compound & space group & functional & remark & result \\
\hline
Mn$_6$CoCa$_3$O$_{16}$ & #8 & DFT (r2SCAN) & - & unit cell volume (Z = 2) 577.7 Å³ \\
BVC2 & P63mc & RPBE & - & unit cell volume 73.47 Å³; number of atoms in the cell 8 \\
K$_2$P$_4$S$_{11}$ & #1 & r²SCAN+rVV10 & - & unit cell volume (17 atoms) 408.3 Å³ \\
BeMgF$_4$ & #88 & DFT (r2SCAN) & - & unit cell volume 216.5 Å³; number of atoms in the cell 24 \\
La$_4$SbTe$_3$ & #65 & DFT (r2SCAN) & - & unit cell volume 552.4 Å³; number of formula units Z 2 \\
InPt$_5$ & #12 & DFT (r2SCAN) & - & unit cell volume 190.9 Å³; number of formula units Z 2; volume per atom 15.91 Å³ \\
8H-zinc sulphide & - & DFT (r2SCAN) & - & unit cell volume 313.1 Å³; number of atoms in the cell 16 \\
B2 AgLi & - & LAK & - & unit cell volume (2 atoms) 34.42 Å³ \\
SnTl$_2$ZnP$_4$ & #121 & hybrid DFT (HSE06) & - & unit cell volume (16 atoms) 399.0 Å³ \\
NiFe2(PO4)2 & P21/c & r²SCAN+U & - & unit cell volume 295.9 Å³; number of formula units Z 2 \\
Li2BiSbS2Cl4 & Amm2 & r²SCAN+D3(BJ) & doubtful: two programs disagree under rev-vdW-DF2 & unit cell volume (20 atoms) 428.1 Å³ \\
In$_2$Sc$_3$YN$_6$ & #156 & PET-OMat-S (machine-learned potential) & - & unit cell volume (Z = 1) 150.5 Å³ \\
CrHf$_4$ & #87 & HSEsol & - & unit cell volume (Z = 2) 199.2 Å³; volume per atom 19.92 Å³ \\
NaSbSe$_2$ & #166 & DFT (r2SCAN) & - & unit cell volume (hexagonal axes, 12 atoms) 310.1 Å³ \\
RuMoV & #129 & PET-OMat-S (machine-learned potential) & - & unit cell volume (6 atoms) 86.65 Å³ \\
Zn$_2$Li & #191 & revPBE & - & unit cell volume 46.66 Å³; number of atoms in the cell 3; volume per atom 15.55 Å³ \\